tetragonal Ir₅CoSc₂B₂ (space group P4/mbm), double counting: fixed, kelvin: 600
functional: PBEsol+DMFT at 600 K with a fixed double counting
magnetic-ion contribution to the states at the poorer edge of the DMFT gap (0 if there is no gap or a wide band sets it): 0.0 %

KFeNiAs2 (space group I-4m2), double counting: fixed, kelvin: 600
functional: PBEsol+DMFT at 600 K with a fixed double counting
magnetic-ion contribution to the states at the poorer edge of the DMFT gap (0 if there is no gap or a wide band sets it): 0.0 %

rhombohedral CoMgH₃ (space group R3̄c), double counting: following, kelvin: 600
functional: PBEsol+DMFT at 600 K
magnetic-ion contribution to the states at the poorer edge of the DMFT gap (0 if there is no gap or a wide band sets it): 0.0 %

trigonal V₂NbO₆ (space group P3̄1m), double counting: following, kelvin: 600
functional: PBEsol+DMFT at 600 K
magnetic-ion contribution to the states at the poorer edge of the DMFT gap (0 if there is no gap or a wide band sets it): 0.0 %

monoclinic FeHf₂Si₂ (space group C2/m), double counting: fixed, kelvin: 600
functional: PBEsol+DMFT at 600 K with a fixed double counting
magnetic-ion contribution to the states at the poorer edge of the DMFT gap (0 if there is no gap or a wide band sets it): 0.0 %
DMFT average long-lived local moment per Fe atom: 0.3 μ_B

TiO (space group P-62m), double counting: fixed, kelvin: 600
functional: PBEsol+DMFT at 600 K with a fixed double counting
magnetic-ion contribution to the states at the poorer edge of the DMFT gap (0 if there is no gap or a wide band sets it): 0.0 %

Al₂MnO₄ spinel, double counting: following, kelvin: 600
functional: PBEsol+DMFT at 600 K
magnetic-ion contribution to the states at the poorer edge of the DMFT gap (0 if there is no gap or a wide band sets it): 0.0 %

PtCrO4 (space group I41md)
functional: PBEsol+DMFT at 600 K
magnetic-ion contribution to the states at the poorer edge of the DMFT gap (0 if there is no gap or a wide band sets it): 0.0 %

tetragonal ZnPd₃Ni (space group I4mm), u: 6.7, double counting: fixed, kelvin: 600
functional: PBEsol+DMFT at 600 K with U = 6.7 eV and a fixed double counting
magnetic-ion contribution to the states at the poorer edge of the DMFT gap (0 if there is no gap or a wide band sets it): 0.0 %

Fe3Ge (space group Fm-3m), double counting: fixed, kelvin: 600
functional: PBEsol+DMFT at 600 K with a fixed double counting
magnetic-ion contribution to the states at the poorer edge of the DMFT gap (0 if there is no gap or a wide band sets it): 0.0 %

post-perovskite RhCaO₃, j: 0.35, double counting: following, kelvin: 600
functional: PBEsol+DMFT at 600 K with J = 0.35 eV
magnetic-ion contribution to the states at the poorer edge of the DMFT gap (0 if there is no gap or a wide band sets it): 0.0 %

CrBO3 (space group R-3c), u: 5.7, j: 0.4, double counting: following, kelvin: 600
functional: PBEsol+DMFT at 600 K with U = 5.7 eV and J = 0.4 eV
magnetic-ion contribution to the states at the poorer edge of the DMFT gap (0 if there is no gap or a wide band sets it): 87 %